Calculated properties

| Crystal | Symmetry | System | Functional | Remark | Result |
|---|---|---|---|---|---|
| ordered Ba₂.₅Sr₀.₅Zn₂ | #123 | - | r2SCAN | - | interband ε2 (3 eV) 3.0; interband ε2 (5 eV) 2.5 |
| Li₂MgFeF₆ | #1 | - | r2SCAN+U | - | net moment 0.40 μB per atom |
| Ga₇BN₈ | #8 | - | r2SCAN | - | mean linear thermal expansion at 300 K 4.3 ppm/K; mean linear thermal expansion from 300 to 1000 K 6.0 ppm/K; fully quasi harmonic thermal expansion at 300 K 4.4 ppm/K; mean Gruneisen parameter at 300 K 1.01; thermal pressure at 300 K 2.6 MPa/K; zero point swelling 0.77 % of volume |
| Ca₅Au₃ | #140 | neutral vacancy on the calcium sublattice (VCa), Ca-rich growth conditions, 4c site at fractional coordinates (0, 0, 0) | r2SCAN | - | unrelaxed formation energy 1.71 eV |
| YCu₂Sn | #194 | - | r2SCAN | - | plasma frequency 4.17 eV; rms Fermi velocity 5.06 ×10⁵ m/s; resistivity times mean free path 15.9 ×10⁻¹⁶ Ω m²; lowest plasma frequency 2.82 eV; highest plasma frequency 4.70 eV; resistivity times mean free path along best axis 12.8 ×10⁻¹⁶ Ω m² |
| Rh2AgB | R3m | - | r2SCAN | - | nearest neighbours (Rh–B) 2.10 Å; nearest neighbours (Rh–Ag) 2.87 Å |
| ZnIn₂TeSe₃ | #1 | (001) surface plane, a half-occupied layer of In termination above 2 Se, from the bulk band edges | HSE06 | - | surface ionization energy 6.02 eV |
| Sr4O3F2 | C2/m | - | LDA | doubtful: it includes the strain energy of another functional's geometry | energy of formation -3.49 eV per atom |